Calculated properties

1. Hg3CdTe4 [Pmn21, No. 31]: r2SCAN+rVV10 Hg RMS displacement per axis at 298 K 0.223 Å, Cd RMS displacement per axis at 298 K 0.181 Å, Te RMS displacement per axis at 298 K 0.163 Å
2. Ti2Pt2AlSb [I-42d, No. 122]: r²SCAN Ti RMS displacement per axis at 298 K 0.066 Å, Pt RMS displacement per axis at 298 K 0.064 Å, Al RMS displacement per axis at 298 K 0.073 Å, Sb RMS displacement per axis at 298 K 0.066 Å
3. half-Heusler ThPtSn: r²SCAN Th RMS displacement per axis at 298 K 0.071 Å, Pt RMS displacement per axis at 298 K 0.089 Å, Sn RMS displacement per axis at 298 K 0.078 Å
4. GeIrS [P21/c, No. 14]: r²SCAN Ge RMS displacement per axis at 298 K 0.061 Å, Ir RMS displacement per axis at 298 K 0.052 Å, S RMS displacement per axis at 298 K 0.062 Å